DFT results

crystal & symmetry & case & functional & remark & result & lab value \\
\hline
wurtzite aluminum antimonide(21$\bar{3}$0) surface & - & outermost layer AlSb, subsurface AlSb, from the bulk band edges & HSE06 hybrid DFT & - & surface EA 3.42 eV & AlSb (zincblende, F-43m): surface electron affinity = 3.64 eV (298 K) \\
Cs$_{4}$CdNi$_{3}$F$_{12}$ & R$\bar{3}$m, rhombohedral & - & r2SCAN+U & - & net magnetic moment μ 0.00 Bohr magnetons per atom & - \\
VNiPt$_{2}$ & Pmmn, orthorhombic & - & r2SCAN meta-GGA & - & shear modulus G 95.8 GPa; E-modulus 256 GPa; Poisson coefficient 0.34; crystallographic density D$_{x}$ 15.5 g/cm3; bulk modulus 262 GPa; universal anisotropy index (5G_V/G$_{R}$ + K$_{V}$/K$_{R}$ − 6) 0.49 & - \\
TlMnSbS3 & P21/m & - & r2SCAN+rVV10 & - & electron effective mass m* 0.60 m0 & - \\
CrNbSe$_{4}$S & P2$_{1}$/m, monoclinic & - & r2SCAN+rVV10 & - & magnetic moment at the Cr site 2.77 μB; magnetic moment at the Nb site 0.08 μB & - \\
calcite-type iron borate(10$\bar{1}$4) surface & - & - & r2SCAN+U & - & surface IP 7.28 eV & - \\
TiMnTe4 & P-3m1 & - & HSE06 hybrid DFT & - & net magnetic moment μ 0.54 Bohr magnetons per atom & - \\
MgZnSe$_{2}$ & Pmc2$_{1}$, orthorhombic & Se$_{\mathrm{Zn}}$, in the growth that favours it most & r2SCAN+rVV10 with HSE06 band edges & further charges may be stable & defect formation energy ΔH$_{D}$,q (q = +2, E$_{F}$ = E$_{V}$) 0.63 eV; defect formation energy ΔH$_{D}$,q (q = +1, E$_{F}$ = E$_{V}$) 0.91 eV; defect formation energy ΔH$_{D}$,q (q = 0, E$_{F}$ = E$_{V}$) 1.62 eV; defect formation energy ΔH$_{D}$,q (q = -1, E$_{F}$ = E$_{V}$) 3.48 eV; defect formation energy ΔH$_{D}$,q (q = -2, E$_{F}$ = E$_{V}$) 5.22 eV & - \\
PdSeO3 & C2/m & at 600 K & r2SCAN+rVV10 & - & κ$_{L}$ along b 3.7 W/(m·K) & - \\
Ba$_{5}$In$_{2}$Sb$_{6}$ & Pbam, orthorhombic & - & r2SCAN+rVV10 & - & bandgap pressure coefficient α$_{P}$ -1.8 meV/GPa; calculated hydrostatic deformation potential of the gap (dE_g/dlnV) 0.06 eV; calculated V(∂E$_{g}$^dir/∂V) 0.08 eV; bulk modulus 34.0 GPa & - \\
CsRb2MoF6 & P21/c & - & r2SCAN+U & - & effective mass of electrons at an angle of 2° to the normal of the (100) plane 0.50 m0; electron effective mass along a direction 2° from [001] 0.51 m0; electron effective mass along [010] 0.55 m0 & - \\
NbSe2 & P63/mmc & Br substituting for Se (site 2 of 2), 1 in 32 & DFT-LDA & doubtful: the cells may differ in a second way, such as a distortion that only some of them made, so their differences needn't come from the stated change & near-Fermi-level density of states (DOS, window half-width ≈ 0.4 eV) 0.576 states/eV per atom & - \\